First-principles data

Crystal & Symmetry & Functional & Result \\
\hline
CeGdH2Cl4 & P-6m2 & r²SCAN+rVV10 shifted to the HSE06 gap & refractive index at 589 nm (across c) 1.87; refractive index at 589 nm (along c) 1.76 \\
anti-K2NiF4-type Ca4Bi2O & - & r²SCAN+rVV10 shifted to the HSE06 gap & refractive index at 589 nm (across c) 3.66; refractive index at 589 nm (along c) 3.40 \\
KYSiS4 & P2_1 & r²SCAN shifted to the HSE06 gap & refractive index at 589 nm (nearly perpendicular to the ab plane) 2.15; refractive index at 589 nm (along b) 2.19; refractive index at 589 nm (at 4° from a) 2.25 \\
Ba3Sc2WO9 & P-3m1 & r²SCAN shifted to the HSE06 gap & refractive index at 589 nm (across c) 2.16; refractive index at 589 nm (along c) 2.15 \\